With r²SCAN+U, we obtain for RhCoAsO6 (space group P-31c) a bulk modulus K of 160 GPa.
With r²SCAN+U, we obtain for TiNaO2 (space group C2/m) a titanium 3d occupation number per atom of 2.2, a barycentre of the filled part of the Ti 3d band referenced to the valence band edge Ev of -3.36 eV, an oxygen 2p occupation number per atom of 5.1 and a barycentre of the filled part of the O 2p band referenced to the valence band edge Ev of -4.79 eV.
Calculations on Na2MgHfS4 (space group P2/m) with r2SCAN meta-GGA yield an electron density-of-states effective mass of 1.4 mₑ, an effective density of states for electrons at T = 300 K of 3.9e+19 cm⁻³, an energy separation to the next conduction band of 1.62 eV, an effective hole mass of 1.2 mₑ, a hole density-of-states effective mass of 2.6 mₑ and a valence-band effective DOS at 300 K of 1.1e+20 cm⁻³.
With r2SCAN meta-GGA, we obtain for Gd4Na5Si4O16F (space group I-4) a volume per atom of 12.4 Å^3/atom.
Calculations on ScZr3BN3 (space group Pm-3m) with r2SCAN meta-GGA yield a calculated E_gap of 0.00 eV.
Calculations on conduction electrons in Sr4CN4 (space group Pnma) with HSE06+SOC yield a Seebeck coefficient α for a doping density of 1e+18/cm³ at 300 K of -392 uV/K, a Seebeck coefficient α for a doping density of 1e+19/cm³ at 300 K of -202 uV/K and a Seebeck coefficient α for a doping density of 1e+20/cm³ at 300 K of -66 uV/K.
With PBEsol+DMFT at 600 K with a fixed double counting, paramagnetic, we obtain for Ti4GeSi7 (space group P-1) a paramagnetic DMFT band gap of 0.0 eV, a DMFT mass enhancement of 1.12, a γ per formula unit (DMFT) of 7.6 mJ/(mol K²), a maximum DMFT instantaneous local moment √⟨m_z²⟩ of 1.64 μ_B and a maximum persistent local magnetic moment along one axis in the paramagnetic state (DMFT) of 0.09 μ_B.
Calculations on IrCr3Nb2 (space group P6_3/mmc) with r2SCAN meta-GGA yield an abs(m_spin) on Cr (SOC) of 1.66 μ_B.
With r²SCAN+U, we obtain for BaMn3P3O12 (space group Imma) an average QTAIM atomic volume of Ba of 24.6 Å^3, an average QTAIM atomic volume of Mn of 9.5 Å^3, an average QTAIM atomic volume of P of 2.8 Å^3 and an average QTAIM atomic volume of O of 15.0 Å^3.
With r2SCAN meta-GGA, we obtain for NiSi2 (space group Cmce) a Bader partial charge averaged over Ni sites of -0.79 e and a Bader partial charge averaged over Si sites of 0.40 e.
Calculations on AlGaMgTe2Se2 (space group P1) with r²SCAN+rVV10 yield a principal component of the electric field gradient at the magnesium site of 0.53 ×10²¹ V/m², a ηQ(Mg) of 0.48, a Mg quadrupolar coupling magnitude of 2.57 MHz, a highest pure quadrupole resonance frequency of magnesium of 0.741 MHz, a principal component of the electric field gradient at the gallium site of -0.78 ×10²¹ V/m² and a ηQ(Ga) of 0.49.
Calculations on the (010) facet of BiCs3Te3 (space group C2/c) with r²SCAN+rVV10 yield a surface energy γ of 0.18 J m⁻².
Calculations on Zn2MgSe3 (space group Cc) (at a temperature of 600 K) with r2SCAN meta-GGA yield a lattice thermal conductivity (kL) of 5.1 W/(m K), a monoisotopic lattice thermal conductivity of 5.2 W/(m K), a κ_lat (grain size 100 nm) of 3.0 W/(m K), a thermal diffusivity of the lattice of 3.0 mm²/s, a constant-volume heat capacity of 1.71 MJ/(m³ K) and a heat-capacity-weighted mean anharmonic linewidth relative to frequency (%) of 2.4.
Calculations on Pm-3m Sr3SnO(110) on Fm-3m CsF(110) with r²SCAN+rVV10 (remark: this method failed a lab check: work of separation) yield a work per unit area to separate the interface into two free surfaces of 0.713 J m⁻².
With r²SCAN+rVV10 with HSE06 band edges, we obtain for P4mm BaTiO3(100) on Pnma BiCuS2(001) a VBO (BaTiO3 relative to BiCuS2) of 0.00677 eV and a CBO (BaTiO3 relative to BiCuS2) of 2.09 eV.
Calculations on PtGeS (space group Pca2_1) with r2SCAN meta-GGA (remark: signs depend on the cell's orientation) yield a frequency-doubling coefficient d33 of -60.1 pm/V, a frequency-doubling coefficient d31 of 21.3 pm/V and a frequency-doubling coefficient d32 of 21.0 pm/V.